Simulation summary

Task: estimate the HSE result for ZrPtSn in P-62m.
Answer: enthalpy of formation -0.99 eV/atom

Task: estimate the r²SCAN result for Cs2SnH6 in P-3m1.
Answer: lowest optical phonon frequency at Γ (imaginary shown as negative) 55.20 cm⁻¹

Task: estimate the PBEsol+DMFT result for inverse Heusler Mn2CoGa.
Answer: maximum PM-phase persistent d-shell moment 2.587 μ_B and max. d-shell μ_inst 2.984 μ_B

Q: What does r²SCAN give for CsK2InO3 in C2/m?
A: The enthalpy of formation is -1.54 eV/atom.